β-TeO2 (Pbca) / HSE06+D3 / magnetic moment 0.00 μB/formula unit
orthorhombic intermetallic La2PtCu3 (Fmmm, orthorhombic) / r²SCAN / net moment per formula unit 0.00 μB
cubic intermetallic MnPtNi6 (Fm-3m, cubic) / PBE (remark: another spin order may be lower) / magnetic moment per formula unit 7.30 μB
cubic zirconium platinum antimonide Zr3Pt3Sb4 (I-43d, cubic) / r²SCAN+rVV10 / magnetic moment per formula unit 0.00 μB
rhombohedral silver(I) triflate (R3, rhombohedral) / r²SCAN / total magnetic moment 0.00 μB/formula unit
ZnSiN2 (I-42d) / r²SCAN / magnetic moment 0.00 μB per formula unit
orthorhombic Zr2Ti2CoIrSi4 (C222, orthorhombic) / HSE06 (remark: another spin order may be lower) / magnetic moment per formula unit 2.33 μB
FeTaO2Se2 (P2/m) / LDA+U / total magnetization per formula unit 0.00 Bohr magnetons
tetragonal mercury iron selenide HgFe2Se2 (I4/mmm, tetragonal) / PBEsol / magnetic moment 0.00 μB per formula unit
hexagonal intermetallic Fe3Cu (P63/mmc, hexagonal) / HSE06 (remark: another spin order may be lower) / magnetic moment 9.21 μB/formula unit
Y3S4 (R3m) / vdW-DF-cx / net magnetic moment 0.00 μB per formula unit
rhombohedral cesium tantalum telluride Cs3TaTe4 (R3c, rhombohedral) / r²SCAN / total magnetic moment 0.00 μB per formula unit
tetragonal copper cadmium germanium selenide / r²SCAN / magnetic moment 0.00 μB per formula unit
monoclinic Tl2Se4Cl (C2, monoclinic) / r²SCAN+rVV10 / total spin moment 0.00 μB per formula unit
cubic intermetallic CaLa3Fe (Pm-3m, cubic) / r²SCAN / net magnetic moment 0.00 μB per formula unit
orthorhombic Rb2Ag2GeSe4 (Ibam, orthorhombic) / r²SCAN+rVV10 / net moment per formula unit 0.00 μB